First-principles data

MS-PBEl predicts that Ti3Si (Pmmn) has an atomic volume of 15.6 Å^3/atom.